First-principles data

formula; space group; functional; remark; result
BaSrZnGa; F-43m, #216; DFT (r2SCAN); -; "Bader volume averaged over Ba sites 29.7 Å^3; Bader volume averaged over Sr sites 22.4 Å^3; Bader volume averaged over Zn sites 34.3 Å^3; Bader volume averaged over Ga sites 40.1 Å^3"
TaNb2Mo2Rh; I4mm, #107; DFT (PBEsol); -; softest optical mode frequency at q = 0 (negative if unstable) 72.97 1/cm
Mn2Fe5Zn; I4/mmm, #139; HSE12; doubtful: it relaxed to a cell whose proportions differ from the given one's by over 8%; magnetization M 2.95 μB/atom
hexagonal MnNiGa; -; DFT (r2SCAN); -; "Mn 3d projected DOS at the Fermi level (states/eV per Mn atom) 0.30; Ni 3d projected DOS at the Fermi level (states/eV per Ni atom) 0.40; Ga 4s projected DOS at the Fermi level (states/eV per Ga atom) 0.039; Ga 4p projected DOS at the Fermi level (states/eV per Ga atom) 0.31"